Calculated properties

CaS2 (space group Cmcm); HSE; volume per atom: 24.7 Å³ per atom
Ca3YO4 (space group P-31m); r²SCAN; mass per unit volume: 3.59 g/cm^3; decomposition energy (negative if stable): 127 meV atom⁻¹; E_coh: 5.81 eV/atom
TaRh2 (space group Cmcm), -3.6% isotropic strain within the (010) plane; GGA-PBEsol; electronic DOS in a window of about ±0.2 eV centered on the Fermi energy: 0.692 states/eV per atom; E_strained − E_unstrained: 50.55 meV atom⁻¹; mean in-plane normal stress in the tension-positive convention: -15.45 GPa
InGa2Al2P5 (space group I-4m2), (100) surface, 7.8 Å film; GGA-PBEsol; γ_surf: 0.86 J/m2
Fe3Al4 (space group I4/mmm); r²SCAN; CIE L*: 76; a* value: 0.00; yellowness (b*): 0.00; chroma in the CIE L*a*b* colour space: 0.00
Si2N2O (space group Cmc21), vacancy of O next to interstitial H; HSE; (−2/−1) double acceptor level above the valence band: 6.46 eV; (−2/−1) double acceptor level below the conduction band: 0.14 eV
KZnSb (space group P63/mmc), (10-10) surface, terminated by Zn (out of ZnSb), with Sb (out of ZnSb) and 2 K beneath; r2SCAN+rVV10; E_CBM − ESS (lowest unoccupied surface state): 0.69 eV; direction-averaged surface stress (tensile positive): -0.1 N/m
MoCr7 (space group R-3m), (12-32) surface, treated as non-magnetic; r²SCAN; γ_surf: 3.52 J/m2